Formula  Symmetry  Case  Theory  Remark  Electron work function [eV]
Sc2ZrAl5  No. 139  (100)-oriented surface, d_slab = 6.1 Å  PBEsol  -  3.9
Ti2In  P-3m1  (01-12) surface  r²SCAN  -  4.2
Ga  -  (010) slab, approximately 12 Å thick, with In on the outermost Ga sites  r²SCAN  doubtful  4.0
Ti2Pd2Sn  R-3m  (0001) surface, 4.7 Å film  HSE06  -  4.2
LaIrSi  No. 198  (110)-oriented surface, La-terminated, with LaIrSi beneath  r²SCAN  -  2.7
PdAuSe4  No. 10  (10-1)-oriented surface, terminated by half a plane of Pd, with Se beneath  r²SCAN  -  5.4
AuBe5-type ZrNi5  No. 216  (110)-oriented surface, terminated by 2 Ni, with ZrNi3 beneath  r²SCAN  -  4.2
Mn2Sb3Te  No. 6  (101)-oriented surface, terminated by half a plane of Te, with Sb beneath  r²SCAN  -  4.8
MgNiPd2  No. 123  (112)-oriented surface  r²SCAN  -  4.0
sulvanite-type Cu3VTe4  P-43m  (111) surface, ending in 3 Cu over 4 Te  r2SCAN+rVV10  -  5.6
Tb2Co2I  No. 194  (0001)-oriented surface, I-terminated, with Tb beneath  r²SCAN  -  4.4
YCu4Al8  No. 139  (110)-oriented surface, YCu2-terminated, with 2 Al beneath  r²SCAN  -  3.4